- LaZrZn4 intermetallic (P6/mmm): DFT (r2SCAN) average La Bader charge 1.45 e, average Zr Bader charge 1.39 e, average Zn Bader charge -0.71 e
- SmFeGe2O7 (P21/c): r2SCAN+U average Sm Bader charge 2.30 e, average Fe Bader charge 1.95 e, average Ge Bader charge 2.47 e, average O Bader charge -1.31 e
- TlYGeBr6 (P312): r2SCAN+rVV10 average Tl Bader charge 0.73 e, average Y Bader charge 2.08 e, average Ge Bader charge 1.03 e, average Br Bader charge -0.64 e
- YNi4Ga intermetallic (Cmmm): DFT (r2SCAN) average Y Bader charge 1.71 e, average Ni Bader charge -0.44 e, average Ga Bader charge 0.03 e
- Sc3Ga5 (Pnma): DFT (r2SCAN) average Sc Bader charge 1.46 e, average Ga Bader charge -0.88 e
- Mg4Pd5Ga intermetallic (P4/mmm): DFT (r2SCAN) average Mg Bader charge 1.58 e, average Pd Bader charge -1.38 e, average Ga Bader charge 0.56 e
- Sr2AuSn3 intermetallic (Cm): DFT (r2SCAN) average Sr Bader charge 1.35 e, average Au Bader charge -1.20 e, average Sn Bader charge -0.50 e
- Ni2VTeSe2 (P21/m): r2SCAN+rVV10 average Ni Bader charge 0.05 e, average V Bader charge 1.27 e, average Te Bader charge -0.14 e, average Se Bader charge -0.61 e
- tungsten aluminum germanide (WAl6Ge) (Pm-3): DFT (r2SCAN) average W Bader charge -2.92 e, average Ge Bader charge -1.71 e
- LaCeCu2O2Te2 (P4mm): DFT (r2SCAN) average La Bader charge 2.01 e, average Ce Bader charge 1.99 e, average Cu Bader charge 0.23 e, average O Bader charge -1.35 e, average Te Bader charge -0.88 e
- hafnium titanium nitride (HfTi7N8) (Fm-3m): DFT (r2SCAN) average Hf Bader charge 2.15 e, average Ti Bader charge 1.82 e, average N Bader charge -1.86 e
- calcium iron germanide (CaFeGe) (P4/nmm): DFT (r2SCAN) average Ca Bader charge 1.34 e, average Fe Bader charge 0.13 e, average Ge Bader charge -1.48 e
- LaAuGa2 (Cmcm): DFT (r2SCAN) average La Bader charge 1.58 e, average Au Bader charge -1.36 e, average Ga Bader charge -0.11 e
- InNbO4 (C2/m): DFT (r2SCAN) average In Bader charge 2.03 e, average Nb Bader charge 2.86 e, average O Bader charge -1.22 e
- RbVO2(SO4) (P212121): DFT (r2SCAN) average Rb Bader charge 0.92 e, average V Bader charge 2.30 e, average S Bader charge 4.04 e, average O Bader charge -1.21 e
- Ag2Au intermetallic (Immm): DFT (r2SCAN) average Ag Bader charge 0.15 e, average Au Bader charge -0.29 e